Computed values

According to GGA-PBE, Nb2Ni3Pt10 (C2/m) has a cell volume V of 450.0 Å³, a number of formula units Z of 2 and a volume per atom of 15.00 Å³.

At the GGA-PBE level, Ca2ZrSnO6 (P21/c) shows a unit cell volume (20 atoms) of 259.4 Å³.

According to PET-MAD-S 1.6 (machine-learned potential), LaIrPd (Imma) has a unit-cell volume of 233.5 Å³, a number of atoms in the cell of 12 and a volume per atom of 19.46 Å³.

At the r2SCAN+rVV10 level, SrIn2Cl4 (I-42d) shows a conventional cell volume of 775.0 Å³ and a number of atoms in the cell of 28.

According to r²SCAN, Cu8Sn2Se2S7 (P1) has a cell volume V (Z = 1) of 363.1 Å³ and a volume per atom of 19.11 Å³.

At the r²SCAN level, ThZrO4 (P-4m2) shows a volume of the unit cell of 77.04 Å³ and a number of atoms in the cell of 6.

At the r²SCAN level, Ga4As3P (P-43m) shows a conventional cell volume of 176.5 Å³ and a number of formula units Z of 1.

At the PET-OMat-S (machine-learned potential) level, GaIn2AsSb2 (Imm2) shows a unit-cell volume (12 atoms) of 383.1 Å³ and a volume per atom of 31.92 Å³.